DFT results

crystal & symmetry & system & method & Néel temperature from energy mapping [K] & experimental value \\
\hline
RbCoO$_{2}$ & Pna2$_{1}$, orthorhombic & transition: Néel & r²SCAN+U fit to orders, Monte Carlo & 647 & - \\
R-phase BiFeO$_{3}$ & - & - & r²SCAN+U fit to orders, Monte Carlo & 544 & Néel temperature 370 °C (rhombohedrally distorted perovskite) \\
AgCo$_{2}$SeCl$_{3}$ & P222$_{1}$, orthorhombic & transition: Néel & r²SCAN fit to orders, Monte Carlo & 114 & - \\
KMnAs & P4/nmm & transition: Néel & r²SCAN+rVV10 fit to orders, Monte Carlo & 521 & - \\
Fe$_{2}$ScF$_{9}$ & P-3m1, trigonal & - & r²SCAN+U fit to orders, Monte Carlo & 160 & - \\
K$_{3}$Mn$_{2}$F$_{7}$ & I4/mmm, tetragonal & - & r²SCAN+U fit to orders, Monte Carlo & 56 & Néel temperature 58 K \\
Ni(OH)$_{2}$ & P-3m1, trigonal & transition: Néel & r²SCAN+rVV10 fit to orders, Monte Carlo & 22 & Néel temperature 25.75 K (CdI2 type, bulk, adiabatic calorimetry) \\
CoFeO(PO$_{4}$) & C2/c, monoclinic & transition: Néel & r²SCAN+rVV10 fit to orders, Monte Carlo & 384 & - \\